Simulation summary

With r2SCAN meta-GGA, we obtain for NaFeO3 (R-3) a conventional cell volume (hexagonal axes) of 326.8 Å³ and a number of formula units Z of 6.
With DFT (PBE), we obtain for Co6PbSb (P4/mmm) a conventional cell volume of 105.6 Å³ and a number of formula units Z of 1.
With HSE06+D3, we obtain for Li2(NH2)Br (Cmm2) a conventional cell volume of 142.6 Å³, a number of atoms in the cell of 12 and a volume per atom of 11.88 Å³.
With r2SCAN meta-GGA, we obtain for LaYIn2Sc4Te4 (I4mm) a conventional cell volume of 653.9 Å³ and a number of atoms in the cell of 24.
With r2SCAN meta-GGA, we obtain for Bi2CdTiO6 (R3) a conventional cell volume (hexagonal axes, Z = 3) of 415.2 Å³.
Calculations on YAgSTe (C2/m) with r2SCAN meta-GGA yield a conventional cell volume of 412.5 Å³ and a number of formula units Z of 4.
With r²SCAN+U+rVV10, we obtain for Mn2GeCl6 (C2/m) a conventional cell volume (18 atoms) of 435.8 Å³.
With DFT (PBEsol), we obtain for InGa6P3NSb3 (Cm) a conventional cell volume (Z = 2) of 626.4 Å³.
With r²SCAN+rVV10, we obtain for LaNi3Rh2 (Cmmm) a conventional cell volume (12 atoms) of 180.9 Å³.
Calculations on ScTi4In5 (P4/mmm) with PET-OMat-S (machine-learned potential) yield a conventional cell volume (Z = 1) of 198.4 Å³ and a volume per atom of 19.84 Å³.
Calculations on Na2PbP4O12 (I4/mcm) with r2SCAN meta-GGA yield a conventional cell volume of 1010 Å³, a number of atoms in the cell of 76 and a volume per atom of 13.29 Å³.
Calculations on NaLiHSiB3O8 (P21/c) with SCAN yield a conventional cell volume (60 atoms) of 585.0 Å³.
Calculations on YScGe (Pnma) with r2SCAN meta-GGA yield a conventional cell volume (12 atoms) of 277.9 Å³.
Calculations on La6Te3SeS2 (C2/m) with r2SCAN meta-GGA yield a conventional cell volume (24 atoms) of 724.4 Å³ and a volume per atom of 30.18 Å³.
With DFT-LDA, we obtain for HfNbO4 (P21/c) a conventional cell volume (12 atoms) of 141.6 Å³.
With r2SCAN meta-GGA, we obtain for Ni2Pd (I41/amd) a conventional cell volume of 291.6 Å³ and a number of formula units Z of 8.
Calculations on Ra2Ba2O(O2)3 (P4/nmm) with r²SCAN+rVV10 yield a conventional cell volume (22 atoms) of 397.3 Å³.
With DFT (PBEsol), we obtain for Hf3Pb (Pm-3m) a conventional cell volume of 86.09 Å³ and a number of atoms in the cell of 4.
Calculations on Hg3S2Se (Cm) with PBE+D3 yield a conventional cell volume (24 atoms) of 651.5 Å³.
Calculations on RbAu(IO3)4 (C2) with r2SCAN meta-GGA yield a conventional cell volume (Z = 2) of 602.3 Å³ and a volume per atom of 16.73 Å³.
Calculations on Hf2ZrCo4As4 (Pm) with r2SCAN meta-GGA yield a conventional cell volume of 173.1 Å³, a number of atoms in the cell of 11 and a volume per atom of 15.74 Å³.
With DFT (PBEsol), we obtain for CsGaOSe (Pmm2) a conventional cell volume (4 atoms) of 99.23 Å³ and a volume per atom of 24.81 Å³.
With r2SCAN meta-GGA, we obtain for NbGe5 (P21/c) a conventional cell volume (Z = 12) of 1434 Å³ and a volume per atom of 19.92 Å³.
With r2SCAN meta-GGA, we obtain for hcp yttrium (P63/mmc) a conventional cell volume (2 atoms) of 66.84 Å³ and a volume per atom of 33.42 Å³.
With r2SCAN meta-GGA, we obtain for MnO(OH) (manganese(III) oxyhydroxide) (Cm) a conventional cell volume (8 atoms) of 74.00 Å³.
With r²SCAN+rVV10, we obtain for YScCl3 (C2/m) a conventional cell volume (20 atoms) of 484.8 Å³.
Calculations on Zr5Ag (P4/mmm) with DFT (PBEsol) yield a conventional cell volume (Z = 1) of 127.7 Å³.
With DFT (PBE), we obtain for CuGeO2 (Cmc21) a conventional cell volume of 196.8 Å³ and a number of atoms in the cell of 16.
Calculations on MgHg4Zn2S7 (Imm2) with SG4 yield a conventional cell volume (28 atoms) of 646.4 Å³.
With r²SCAN+U, we obtain for KNa3AgF5 (R3m) a conventional cell volume (hexagonal axes) of 439.5 Å³ and a number of atoms in the cell of 30.
Calculations on Au3PS3 (R3c) with DFT (PBEsol) yield a conventional cell volume (hexagonal axes) of 854.5 Å³ and a number of formula units Z of 6.
With DFT (PBEsol), we obtain for Fe5Si (P2/m) a conventional cell volume (6 atoms) of 63.49 Å³.